Computed values

Rh5Sc3B2 (P4/mbm); r²SCAN; total magnetic moment: 0.00 μB per formula unit
VCu3Te2Se2 (Cmm2); r2SCAN+rVV10; M_tot: 0.00 μB per formula unit
GaSrS3 (P2_1/c); r²SCAN; total spin moment per formula unit: 0.00 μB
Th5BSb4 (I4/m); r2SCAN+rVV10; net moment per formula unit: 0.00 μB
PdMnThGe2 (I-4m2); r²SCAN; total spin moment: 4.1 μB/formula unit
CuGd2KSe4 (Cmcm); r2SCAN+rVV10; magnetic moment: 0.00 μB/formula unit
Pu2LiKS4 (Cmcm); r²SCAN; total magnetic moment: 10.0 μB per formula unit
Ta2Ni7Ga3 (P-3m1); r²SCAN; magnetic moment: 0.00 μB per formula unit
Ga2Cu3Li (P-3m1); r²SCAN; total magnetization per formula unit: 0.00 μ_B
WCrMg2O6 (P1); r2SCAN+U; total magnetic moment: 0.00 μB/formula unit
Ir4FeBa2Ge3 (P-4m2); GGA-PBEsol (remark: another spin order may be lower); net moment per formula unit: 3.50 μB
CuAcCl4 (P4/nbm); r2SCAN+rVV10; M_tot: 0.00 μB per formula unit